Q: What does DFT-r2SCAN give for O9Y2Zr3 (P-1, triclinic)?
A: The volume of the conventional unit cell is 349.7 Å³ and the number of atoms in the cell is 28.

Task: estimate the DFT-PBEsol result for AuLaPtZn (R3m, rhombohedral).
Answer: volume of the conventional unit cell (hexagonal axes, Z = 3) 249.5 Å³ and volume per atom 20.79 Å³

Q: What does r2SCAN+U+rVV10 give for CrF8V (Cmcm, orthorhombic)?
A: The volume of the conventional unit cell is 513.2 Å³ and the number of atoms in the cell is 40.

Q: What does r2SCAN+U give for Co2IrO6 (P42/mnm, tetragonal)?
A: The volume of the conventional unit cell (Z = 2) is 167.4 Å³ and the volume per atom is 9.300 Å³.